Calculated properties

HfIrGe₂ (space group P4/nmm, tetragonal) by PET-OMat-S (machine-learned potential) → unit cell volume (Z = 2) 138.2 Å³, volume per atom 17.27 Å³
La₃Ni₂Si₃ (space group Cmcm, orthorhombic) by DFT (r2SCAN) → unit-cell volume 676.8 Å³, number of atoms in the cell 32
Ta₂TiNb₃Mo₁₀ (space group Amm2, orthorhombic) by hybrid DFT (HSE06) → volume of the unit cell 514.2 Å³, number of formula units Z 2
Na4SrAs2 (space group R-3m) by DFT (r2SCAN) → volume of the unit cell (hexagonal axes) 533.2 Å³, number of atoms in the cell 21
Hf₂NiSn₃ (space group R3̄m, rhombohedral) by PET-OMat-S (machine-learned potential) → volume of the conventional unit cell (hexagonal axes) 366.9 Å³, number of formula units Z 3, volume per atom 20.39 Å³
Al₂In₂BiAsSb₂ (space group Fmm2, orthorhombic) by DFT (r2SCAN) → cell volume V 993.3 Å³, number of formula units Z 4, volume per atom 31.04 Å³
SnGe₂O₆ (space group C222, orthorhombic) by SevenNet-0 (machine-learned potential) → unit cell volume 335.8 Å³, number of formula units Z 2, volume per atom 18.65 Å³
Ca₂PdPtH₈ (space group C2/m, monoclinic) by DFT (PBEsol) → cell volume 248.4 Å³, number of atoms in the cell 24
Fe (space group Fm3̄m, cubic) by EAM (force field) → volume of the conventional unit cell 48.96 Å³, number of atoms in the cell 4
Pb₂Ti₄O₉ClF (space group Cm, monoclinic) by DFT (PBEsol) → unit cell volume 457.9 Å³, number of atoms in the cell 34
MnNi₈Zn₃N₃ (space group Pmmm, orthorhombic) by DFT (r2SCAN) → volume of the unit cell 158.2 Å³, number of formula units Z 1, volume per atom 10.55 Å³
PtS (space group P4₂/m, tetragonal) by DFT (r2SCAN) → unit cell volume 275.3 Å³, number of formula units Z 8
Mo₂C (space group P3̄m1, trigonal) by hybrid DFT (HSE06) → unit cell volume (Z = 1) 36.73 Å³, volume per atom 12.24 Å³
TiTcGa (space group P3̄m1, trigonal) by DFT (r2SCAN) → unit cell volume 88.68 Å³, number of formula units Z 2
Ba₄AsN (space group P2/m, monoclinic) by r²SCAN+rVV10 → unit-cell volume (Z = 1) 259.2 Å³
Ba₄Ca₅Se₃Te₆ (space group C2, monoclinic) by DFT (PBEsol) → unit cell volume 1218 Å³, number of formula units Z 2
Y₂Mg₃Zn₅ (space group Amm2, orthorhombic) by PET-MAD-S 1.6 (machine-learned potential) → cell volume V 407.6 Å³, number of formula units Z 2, volume per atom 20.38 Å³
FrCuS (space group Cmcm, orthorhombic) by DFT (r2SCAN) → conventional cell volume 423.2 Å³, number of formula units Z 4
SrAcZn₂ (space group Fm3̄m, cubic) by DFT (r2SCAN) → unit cell volume (Z = 4) 470.9 Å³
rock-salt SrTe (space group Fm3̄m, cubic) by MACE-MPA-0 (machine-learned potential) → unit cell volume 303.0 Å³, number of atoms in the cell 8, volume per atom 37.87 Å³
CoMo11 (space group Immm) by DFT (r2SCAN) → unit cell volume 369.3 Å³, number of formula units Z 2
PrSi₂ (space group I4₁/amd, tetragonal) by DFT (r2SCAN) → conventional cell volume (Z = 4) 254.0 Å³
Ba3PbSn4O12 (space group P4mm) by DFT (LDA) → unit cell volume (20 atoms) 271.0 Å³, volume per atom 13.55 Å³
alpha-PbO2-type GeO₂ (space group Pbcn, orthorhombic) by DFT (PBEsol) → unit cell volume 110.8 Å³, number of atoms in the cell 12